Computed values

At the r2SCAN level, recoil-free γ-ray resonance absorption by iron-57 in FeNiAl₅ (Amm2) shows a mean isomer shift against α-iron of 0.07 mm/s.

At the r2SCAN level, the 57Fe Mössbauer spectrum of Ti2Fe2CoRhAl2 (P-4m2) shows a mean isomer shift against α-iron of 0.12 mm/s.

At the r2SCAN level, recoil-free γ-ray resonance absorption by iron-57 in ScHf₄Fe₅ (P4/mmm) shows a mean isomer shift against α-iron of -0.15 mm/s.